Simulation summary

| Formula | Space group | Case | Theory | Calculated minimum vertical band gap [eV] |
|---|---|---|---|---|
| vacancy-ordered double perovskite cesium tellurium bromide | - | - | HSE06 | 3.022 |
| BiSb₃SeTe₅ | No. 160 | - | r²SCAN+D3(BJ) | 0.306 |
| Rb₃WO₃F₃ | No. 146 | +4.5% shear strain between [1-100] and [11-20] | r2SCAN | 5.022 |
| PdP₂ (palladium diphosphide) | No. 15 | -2.4% uniaxial strain along [001] | MGGAC | 1.112 |
| Mg₂SnTe₂Se₂ | No. 3 | at 6 GPa | r2SCAN | 0.334 |
| Sn₃Si₃N₈ | No. 6 | - | TASK | 2.847 |
| BaMoSe4 | I41/a | - | GW (G0W0 from HSE06) | 1.855 |
| C₂I₄O₂Pt₂ | No. 15 | at 4 GPa | r²SCAN0 | 3.224 |
| In5AlAs4Sb2 | Pmm2 | - | HSE06 | 0.453 |
| HgV2O6 | Amm2 | - | HSE06 | 2.835 |
| CdMg₃S₄ | No. 25 | - | HLE17 | 3.643 |
| Zr₂TiS₂Se₄ | No. 156 | - | r2SCAN | 0.368 |